Computed values

formula  space group  case  method  result
Hf3Zr3CoBi2  P-62m  +1% biaxial strain in the (0001) plane  WC  density of states N(E) averaged over approximately EF ± 0.2 eV 0.747 states/eV per atom
Cr2ZrTi2CN4  Imm2  -  PBEsol  density of states N(E) averaged over approximately EF ± 0.2 eV 0.521 states/eV per atom; spin polarization P close to the Fermi level 28.95 %; highest spin magnetic moment among all atomic sites 2.196 μB
SrCuMnTe3(010)  P2_1/m  6.2 Å film  r²SCAN+rVV10  density of states N(E) averaged over approximately EF ± 0.2 eV 0.234 states/eV per atom; spin polarization P close to the Fermi level 94.27 %; highest spin magnetic moment among all atomic sites 4.337 μB
ScTiAuGa  P4mm  on the lattice of ScTiIrGa  OFR2  density of states N(E) averaged over approximately EF ± 0.2 eV 0.864 states/eV per atom; mean Fermi velocity ⟨vF⟩ 2.971 10⁵ m/s
NpCuPO  P4/nmm  +1.6% uniaxial strain along [001]  r2SCAN  density of states N(E) averaged over approximately EF ± 0.2 eV 0.930 states/eV per atom; spin polarization P close to the Fermi level 88.15 %; highest spin magnetic moment among all atomic sites 2.862 μB; total energy per atom referenced to zero strain 1.542 meV per atom; uniaxial tensile stress (negative in compression) 1.878 GPa
Ba2IrO3  Immm  -  PBEsol  density of states N(E) averaged over approximately EF ± 0.2 eV 0.256 states/eV per atom; arithmetic mean of the Voigt and Reuss shear moduli 52.71 GPa; E_Hill 136.7 GPa; isotropic Poisson ratio (VRH) 0.297; polycrystalline longitudinal elastic wave velocity vl 4.656 km s⁻¹; transverse sound velocity vt of the polycrystalline aggregate 2.503 km s⁻¹
HfCrN  P4/nmm  -  HISS  density of states N(E) averaged over approximately EF ± 0.2 eV 0.293 states/eV per atom
quaternary Heusler VFeCoSi  -  on the lattice of VFeCoGa  optB88-vdW+SOC  density of states N(E) averaged over approximately EF ± 0.2 eV 0.539 states/eV per atom; highest spin magnetic moment among all atomic sites 1.040 μB; maximum absolute m_orb over all atomic sites 0.025 μB